DFT results

With r2SCAN, we obtain for Li6YLuAs4 [No. 12] a unit cell volume of 411.2 Å³, a number of formula units Z of 2 and a volume per atom of 17.13 Å³.
With r2SCAN, we obtain for RbNb6S8 [No. 147] a cell volume of 279.4 Å³ and a number of atoms in the cell of 15.
Calculations on Sc2GaN3 [No. 71] with PBE yield a unit cell volume (12 atoms) of 131.7 Å³ and a volume per atom of 10.98 Å³.
Calculations on PdAl [No. 198] with MACE-MPA-0 (machine-learned potential) yield a unit cell volume (8 atoms) of 117.0 Å³.
With r2SCAN, we obtain for Na3CuTa4O12 [No. 137] a volume of the unit cell of 455.6 Å³, a number of atoms in the cell of 40 and a volume per atom of 11.39 Å³.
Calculations on Hg3Ta2F12 [No. 12] with HSE06 yield a volume of the unit cell (Z = 2) of 859.5 Å³.
With PBEsol, we obtain for KNa2AuS2 [No. 58] a cell volume of 333.2 Å³ and a number of atoms in the cell of 12.
Calculations on SrCaTiMnO6 [No. 47] with PBEsol yield a volume of the conventional unit cell of 110.2 Å³ and a number of atoms in the cell of 10.
Calculations on Mn2Pd3Au6 [No. 12] with PBEsol yield a unit-cell volume (22 atoms) of 346.0 Å³ and a volume per atom of 15.73 Å³.
Calculations on Ag3NbS3Se [No. 160] with M06-SX yield a cell volume V (hexagonal axes) of 674.4 Å³, a number of atoms in the cell of 24 and a volume per atom of 28.10 Å³.
With CHGNet 0.3.0 (machine-learned potential), we obtain for BaMnSb2 [No. 139] a volume of the conventional unit cell of 489.0 Å³, a number of atoms in the cell of 16 and a volume per atom of 30.56 Å³.
Calculations on ZrSnHf2Si4O16 [No. 71] with SevenNet-l3i5 (machine-learned potential) yield a conventional cell volume (48 atoms) of 498.7 Å³.
With PET-OMAD-S (machine-learned potential), we obtain for HfSnS4 [No. 74] a unit cell volume of 544.0 Å³ and a number of formula units Z of 4.
With PBE, we obtain for cubic perovskite PbSnO3 [No. 221] a unit cell volume of 69.75 Å³ and a number of atoms in the cell of 5.
With LDA, we obtain for CSi11 [No. 5] (remark: doubtful: it relaxed to a cell whose proportions differ from the given one's by over 8%) a unit cell volume (24 atoms) of 426.9 Å³.
Calculations on AcAg2 [No. 191] with r2SCAN yield a unit cell volume of 81.39 Å³, a number of atoms in the cell of 3 and a volume per atom of 27.13 Å³.
Calculations on Ir3Zn2Ga [No. 65] with r2SCAN yield a cell volume V of 326.2 Å³ and a number of atoms in the cell of 24.
With PBE, we obtain for Ti2RuMo [No. 123] a cell volume V of 61.23 Å³, a number of atoms in the cell of 4 and a volume per atom of 15.31 Å³.
With SevenNet-l3i5 (machine-learned potential), we obtain for Ag2TaNbO6 [Fm-3m] a cell volume V of 516.0 Å³ and a number of formula units Z of 4.
With PBEsol, we obtain for Sc3PtRh2Ga3 [No. 189] a unit cell volume (9 atoms) of 149.6 Å³.
Calculations on CoGaTaS5 [No. 160] with r2SCAN+rVV10 yield a unit cell volume (hexagonal axes) of 438.5 Å³ and a number of atoms in the cell of 24.
Calculations on MgSc2N [No. 194] with PBEsol yield a conventional cell volume (Z = 2) of 139.6 Å³.
Calculations on Sc6ZrTa [No. 25] with PBEsol yield a unit cell volume of 176.6 Å³ and a number of formula units Z of 1.
Calculations on ThOSe [No. 129] with LDA yield a cell volume of 109.5 Å³ and a number of atoms in the cell of 6.
Calculations on U2ReGe10 [No. 123] with r2SCAN yield a conventional cell volume of 244.0 Å³ and a number of formula units Z of 1.
Calculations on Li6Cu2ZnGe3 [No. 44] with r2SCAN+rVV10 yield a volume of the conventional unit cell of 315.4 Å³ and a number of atoms in the cell of 24.
With PBEsol, we obtain for Pb4SnS4Se [Cm] a unit cell volume of 515.7 Å³, a number of atoms in the cell of 20 and a volume per atom of 25.79 Å³.
Calculations on TaAu2 [No. 63] with r2SCAN+rVV10 yield a unit cell volume of 204.1 Å³ and a number of formula units Z of 4.
With rev-vdW-DF2, we obtain for SnSe [No. 186] a unit cell volume (Z = 2) of 136.8 Å³ and a volume per atom of 34.20 Å³.
With PET-MAD-S 1.6+D3(BJ) (machine-learned potential), we obtain for YScN2 [No. 166] a unit-cell volume (hexagonal axes) of 154.0 Å³ and a number of formula units Z of 3.
Calculations on KLiHgS2 [No. 156] with r2SCAN yield a cell volume V of 117.6 Å³ and a number of formula units Z of 1.
With PBEsol, we obtain for Mg2Cd3HgTe6 [No. 5] a cell volume V (24 atoms) of 815.8 Å³ and a volume per atom of 33.99 Å³.